A neutral Sr vacancy (16-fold site) in Sr3Au9Ag2 (C2/m) (28-atom cell) was studied in GGA-PBEsol, where its mean outward relaxation of the nearest neighbours around the defect equals -0.026 angstrom and its maximum atomic displacement in the host lattice equals 0.154 angstrom.
Cu2InGaSe4 (I-42m, No. 121) was studied in r2SCAN + SOC (remark: The undoped crystal's own electrons and holes change the coefficient by 10 μV/K or more up to 10¹⁹ per cm³ at 300 K, up to 10¹⁹ at 600 K and up to 10²⁰ at 900 K, and the second set's often at heavier doping and lower temperature too. Those values, of which some even have their sign reversed, hang on the gap, and on giving electrons and holes the same relaxation time. r2SCAN usually makes a gap too narrow. HSE06 gives these bands a gap of 0.78 eV), where its undoped Seebeck coefficient α at 300 K (scattering rate ∝ DOS) equals -108 μV/K, its undoped Seebeck coefficient α at 600 K (scattering rate ∝ DOS) equals -59 μV/K and its undoped Seebeck coefficient α at 900 K (scattering rate ∝ DOS) equals -45 μV/K.
Ra2La2NiW2O12 (R-3m, No. 166) was studied in r2SCAN+U shifted to the HSE06 gap, where its n(E ⊥ c) at 589 nm equals 2.24 and its refractive index for 589 nm light polarised parallel to the c-axis equals 2.17.
Within r2SCAN shifted to the HSE06 gap, Rb2CuPu3O12 (P-1, No. 2) is found to have a refractive index extrapolated to infinite wavelength of 2.16, an optical permittivity ε_opt of 4.65, a n(589 nm) of 2.34, a static electronic birefringence of 0.206, a birefringence at 589 nm of 0.345 and a direct absorption edge (α = 1 μm⁻¹) of 2.48 eV.
Within r²SCAN, TiV4W3 (P4/mmm, No. 123) is found to have a B_0 of 214 GPa.
Within r2SCAN+rVV10, Ta2CTe2 (P-3m1, No. 164) is found to have a real part of the relative permittivity at 633 nm of 4.6 and an ε_2 at 633 nm of 11.
Within GFN1-xTB (tight binding), NaAg4Cl5 (I4/mmm, No. 139) is found to have an atomic volume of 21 Å³/atom.
Within r2SCAN+rVV10, Cs2BaCdCl6 (Fm-3m, No. 225) is found to have an electron band mass of 0.43 m0.
Within a dielectric-dependent hybrid + SOC, the junction between β-(Al0.125Ga0.875)2O3 and β-Al0.75In0.5Ga0.75O3 on β-Ga2O3(001) is found to have a conduction band offset E_c(β-Al0.75In0.5Ga0.75O3) − E_c(β-(Al0.125Ga0.875)2O3) of -0.125 eV, a calculated bandgap of β-(Al0.125Ga0.875)2O3 of 5.231 eV and a calculated bandgap of β-Al0.75In0.5Ga0.75O3 of 4.990 eV.
RhNiCuGa (F-43m, No. 216) was studied in PBEsol+DMFT, where its largest lasting magnetic moment of any d shell in the paramagnetic regime equals 0.067 μB, its largest instantaneous d-electron local moment equals 1.134 μB and its m*/m_band equals 1.203.
Within r2SCAN+rVV10, RuV5Te12 (C2/m, No. 12) is found to have a calculated E_gap with SO coupling of 0.00 eV.
Within r2SCAN with HSE06 band edges, K vacancy in K3Cd2SbO6 (C2/m) (site 4g at 0 0.32 0, in the growth that favours it most) (remark: further charges may be stable) is found to have a formation energy (E_F = E_g/2) of 0.29 eV.
Within an index that was given by hand, TlPb2LaSnSe4S (R3m, No. 160) (gap: HSE06, wavelength: 365, period: 100, width: 30, height: 150) (remark: a lower bound, with an index that was given by hand) is found to have a wire-grid PER at 365 nm of 67.6 dB.
Within r²SCAN, the (100) surface of Sc5Al3 (I4/mmm) (4.3 Å film) is found to have a surface energy of 1.2 J m-2.
Within GGA-PBEsol, InAl3AsSb3 (Amm2, No. 38) is found to have an enthalpy of formation of -0.2 eV/atom.
The (103) surface of SrMn2As2 (I4/mmm) (ending in Mn over As, from the bulk band edges) was studied in r²SCAN, where its surface ionization potential equals 3.7 eV.